First-principles data

DFT (r2SCAN) gives Ni₉FeTa₂ (P4/mmm) an ε″ (interband, 3 eV) of 24 and an ε″ (interband, 5 eV) of 7.7.

DFT (r2SCAN) gives Zn₄CdS₂Se₃ (R3m) ((0001)-plane biaxial strain: +2.4%, cell clamped out of plane) an electron effective mass m* of 0.14 m_0.

DFT (r2SCAN) predicts that the Pd_Se–Se_Pd double antisite in PdSe (P4₂/m) (charge: 0) (remark: ends as another defect, in which an exchanged atom lies far from the site that it was given) has a formation energy of a pair of neighbouring anti-site defects of 2.77 eV.

r²SCAN+rVV10 predicts that non-crystalline Bi₀.₅₈Al₀.₃₄Nb₀.₀₈Ox (remark: a learned potential made the glass) has a gravimetric density of 6.752 g/cm3, a Young's modulus (Y) of 60.897 GPa, an avg. CN of cations of 4.820, a bond length (mean) of 2.100 angstrom and an energy of formation from the elements of -2.102 eV/atom.

DFT (r2SCAN) gives La5O4(TeO3)2Br3 (C2/m) an electron effective mass m* of 1.30 m_0.

r²SCAN+rVV10 gives C₁₇H₁₅NO (P1̄) a V_zz at the O nucleus of -14.1 ×10²¹ V/m², an O-site field-gradient asymmetry parameter of 0.30, a magnitude of e²qQ/h at the O site of 8.71 MHz, a highest nuclear quadrupole resonance frequency of oxygen of 2.57 MHz, a V_zz at the N nucleus of -5.55 ×10²¹ V/m² and a N-site field-gradient asymmetry parameter of 0.38.

r²SCAN+rVV10 predicts that non-crystalline Ga₀.₄₇Zn₀.₂₇Al₀.₁₄In₀.₁₂Ox (remark: a learned potential made the glass) has a gravimetric density of 5.141 g/cm3, a Young's modulus (Y) of 108.317 GPa, an avg. CN of cations of 4.575, a bond length (mean) of 1.938 angstrom and an energy of formation from the elements of -2.053 eV/atom.

PET-OMAD-S (machine-learned potential) predicts that TiRh₁₀Ge₅ (Pm) (remark: without LO-TO splitting) has a highest Γ-point phonon frequency of 276 1/cm.

hybrid DFT (HSE06) gives Cu₄RuTa (F4̄3m) (remark: without LO-TO splitting) a highest Γ-point phonon frequency of 389 1/cm.

DFT (r2SCAN) gives InAu₂AgMg₂Y₃ (Amm2) (remark: metallic, and in good metals electrons carry most of the heat) a bulk/shear modulus ratio of 2.45, a longitudinal wave speed c_L of 3.98 km/s, a transverse acoustic velocity of 2.04 km/s, a v_m of 2.29 km/s, a θ_D of 240 K and a lower limit of lattice thermal conductivity of 0.56 W/mK.

a thermal average over PBEsol's bands (fitted to HSE06's, with spin-orbit coupling) predicts that MgTe (F-43m) has a conductivity effective mass of holes from the HSE06 band structure of 0.941 m_0.

hybrid DFT (HSE06) predicts that Cu₂GeS₂Te (Imm2) (+1% uniaxial deformation along [010]) has a calculated energy band gap of 1.11 eV.

DFT (r2SCAN) gives CaTlLiF₆ (P4₂nm) a V/N of 14.1 A^3/atom.

DFT (r2SCAN) gives Sn₃Ir₄La₂Sb (P4̄m2) an elastic constant C11 of 196 GPa, an elastic constant C12 of 96.5 GPa, an elastic constant C13 of 114 GPa, an elastic constant C33 of 209 GPa, an elastic constant C44 of 40.6 GPa and an elastic constant C66 of 45.3 GPa.

DFT (r2SCAN) predicts that γ-TeO₂ has a max. longitudinal piezo coefficient e of 0.15 C/m², a maximum longitudinal piezoelectric coefficient d_33* of 1.9 pC/N, a maximum shear piezoelectric response d_shear of 12.6 pC/N, a magnitude of d_h of 0.0 pC/N, a piezoelectric voltage constant g_33 maximized over crystal orientation of 14.6 mV m/N and a highest thickness coupling coefficient k_t² of 0.3 %.

DFT (r2SCAN) predicts that WMgLuNaO₆ (P2₁) (non-spin-polarized) has a heat of formation of -2.90 eV/atom.